First-principles data

## Hf3AlN [Cmcm], dilute Y solute
r2SCAN meta-GGA results
remark: it replaces Hf
solution energy E_sol at solute saturation: 0.71 eV
change in volume on solute incorporation: 7.2 Å³ per solute atom

## SrMo₆S₈ [#148], Sn at infinite dilution
r2SCAN meta-GGA results
remark: it replaces Sr
solution energy E_sol at solute saturation: 0.46 eV
change in volume on solute incorporation: -3.7 Å³ per solute atom

## CoNi₃Si₈ [#221], P at infinite dilution
r2SCAN meta-GGA results
remark: it replaces Si
solution energy E_sol at solute saturation: 0.87 eV
change in volume on solute incorporation: 1.7 Å³ per solute atom

## Nb₃VS₆ [#182], Sc at infinite dilution
r2SCAN meta-GGA results
remark: it replaces V
solution energy E_sol at solute saturation: 0.25 eV
change in volume on solute incorporation: 7.8 Å³ per solute atom

## Ba4Si23 [Pm-3n], dilute Ga solute
r2SCAN meta-GGA results
remark: it replaces Si
solution energy E_sol at solute saturation: -0.55 eV
change in volume on solute incorporation: 4.0 Å³ per solute atom

## Ru5Si3 [Pbam], dilute W solute
r2SCAN meta-GGA results
remark: it replaces Si
solution energy E_sol at solute saturation: -0.52 eV
change in volume on solute incorporation: 4.8 Å³ per solute atom

## NbN [Fm-3m], dilute P solute
r2SCAN meta-GGA results
remark: it replaces N
solution energy E_sol at solute saturation: 2.57 eV
change in volume on solute incorporation: 12.0 Å³ per solute atom